Simulation summary

| compound | symmetry | system | theory | remark | result |
|---|---|---|---|---|---|
| trigonal Hf<sub>2</sub>Ni<sub>3</sub>CuAl<sub>2</sub> | P3m1, no. 156 | (11-20)-oriented surface, film 4.1 angstroms in thickness | DFT (LDA) | - | WF 4.27 eV |
| monoclinic Cr<sub>3</sub>Pd<sub>2</sub> | C2/m, no. 12 | - | DFT (r2SCAN) | - | per-atom electron population of the occupied Cr(3d) states 5.0; barycentre of the filled part of the Cr 3d band referenced to the Fermi energy -1.95 eV; per-atom electron population of the occupied Pd(4d) states 9.3; barycentre of the filled part of the Pd 4d band referenced to the Fermi energy -3.09 eV |
| trigonal TlNpCl<sub>6</sub> | P-31c, no. 163 | - | r2SCAN+rVV10 shifted to the HSE06 gap | - | RI (long-wavelength limit) 1.98; ε<sub>∞</sub> 3.94; RI at 589 nm 2.19; long-wavelength refractive-index anisotropy 0.016; birefringence at a wavelength of 589 nm 0.025; photon energy hν at the 1 per micron onset of direct absorption 2.17 eV |
| ordered CdTe<sub>0.25</sub>Se<sub>0.25</sub>S<sub>0.5</sub> | I-42m | F<sub>Se</sub>, in the growth environment that most promotes this defect | r2SCAN+rVV10 with HSE06 band edges | - | formation energy for E<sub>F</sub> in the middle of the band gap 0.67 eV |
| HfZrO4 | Cmmm | - | DFT (r2SCAN) | - | Zr quadrupolar coupling constant C<sub>Q</sub> (absolute value) 27.3 MHz; highest NQR transition frequency for Zr 7.41 MHz |
| monoclinic Na<sub>5</sub>TlBr<sub>6</sub> | C2/m, no. 12 | - | r2SCAN+rVV10 | - | ΔH<sub>f</sub> -1.63 eV/atom |
| amorphous In<sub>0.48</sub>Sn<sub>0.45</sub>Ga<sub>0.07</sub>O<sub>1.725</sub> | - | - | r2SCAN+rVV10 | a learned potential made the glass; this method failed its lab check; its conductivities tend to be low | 600 K thermal conductivity by the Allen-Feldman (AF) method 0.914 W/mK |
| MgVNi6 | P4/mmm | - | DFT (r2SCAN) | - | bare Drude plasma energy 2.55 eV; minimum unscreened ħω_p over polarizations 2.02 eV; energy of the lowest plasmon mode 11.03 eV; plasmonic figure of merit −ε′/ε″ at 633 nm 0.40; solar absorptance of an opaque sample 32 %; light transmittance τ<sub>v</sub> of a 10 nm layer 11 % |
| trigonal GeSi<sub>4</sub>C<sub>5</sub> | P3m1, no. 156 | - | GFN1-xTB (tight binding) | - | orientationally averaged effective hole mass (harmonic average) 0.881 mₑ |
| rhombohedral La<sub>2</sub>SnTe | R-3m, no. 166 | - | DFT (r2SCAN) | - | ρ<sub>calc</sub> 6.11 g/cc; signed distance to the hull of all other phases (positive above) 12 meV atom⁻¹; crystal binding energy relative to isolated atoms 4.76 eV/atom; electronic density of states at the Fermi level N(E<sub>F</sub>) 0.15 per eV per atom |
| ZnGa2O4 | Imma | Zn on Ga's site, site 4e at 0 0.25 0.63 | r2SCAN with HSE06 band edges | further charges may be stable | acceptor ionization energy (0/-) 0.87 eV; trap depth E<sub>c</sub> − E<sub>t</sub> (0/-) 2.49 eV |
| monoclinic Cu<sub>2</sub>CdGeTeS<sub>3</sub> | Cm, no. 8 | F substitutional on Te (F<sub>Te</sub>) | r2SCAN with HSE06 band edges | - | trap level E<sub>t</sub> − E<sub>v</sub> (+/-) 0.81 eV; trap depth E<sub>c</sub> − E<sub>t</sub> (+/-) 0.39 eV |
| Mg4PtBi | C2/c | - | DFT (r2SCAN) | - | volume 23.1 Å^3/atom |
| monoclinic Ca<sub>4</sub>MgGa | C2/c, no. 15 | - | DFT (r2SCAN) | - | computed bandgap energy 0.00 eV |
| monoclinic La<sub>2</sub>O<sub>2</sub>(O<sub>2</sub>) | C2/m, no. 12 | - | r2SCAN shifted to the HSE06 gap | - | index of refraction at 589 nm for light polarized 44° from the c-axis 1.96; real part of the refractive index for E ∥ b at 589 nm 1.96; refractive index for 589 nm light polarised at an angle of 36° to the a-axis 2.05 |
| orthorhombic Sr<sub>2</sub>YMnO<sub>5</sub> | Cmc2<sub>1</sub>, no. 36 | - | r2SCAN+U | - | E_above_hull 92 meV atom⁻¹; ρ<sub>calc</sub> 5.12 g/cc |